Computed values

LiB₆C in Amm2 by r2SCAN meta-GGA => Li-projected mean phonon frequency 391 cm⁻¹, B-projected mean phonon frequency 730 cm⁻¹, C-projected mean phonon frequency 841 cm⁻¹
Rb₂KCrF₆ in I4/m by r2SCAN+U => Rb-projected mean phonon frequency 77 cm⁻¹, K-projected mean phonon frequency 156 cm⁻¹, Cr-projected mean phonon frequency 342 cm⁻¹, F-projected mean phonon frequency 263 cm⁻¹
BiMoO4F in C2/m by r2SCAN meta-GGA => Bi-projected mean phonon frequency 99 cm⁻¹, Mo-projected mean phonon frequency 297 cm⁻¹, O-projected mean phonon frequency 400 cm⁻¹, F-projected mean phonon frequency 241 cm⁻¹
triclinic zinc molybdate by r2SCAN meta-GGA => Zn-projected mean phonon frequency 172 cm⁻¹, Mo-projected mean phonon frequency 297 cm⁻¹, O-projected mean phonon frequency 436 cm⁻¹
MnGaSe₃ in Pnma by r2SCAN meta-GGA => Mn-projected mean phonon frequency 170 cm⁻¹, Ga-projected mean phonon frequency 172 cm⁻¹, Se-projected mean phonon frequency 135 cm⁻¹
Na2LiY3Se6 in C2/m by r2SCAN+rVV10 => Na-projected mean phonon frequency 159 cm⁻¹, Li-projected mean phonon frequency 148 cm⁻¹, Y-projected mean phonon frequency 144 cm⁻¹, Se-projected mean phonon frequency 135 cm⁻¹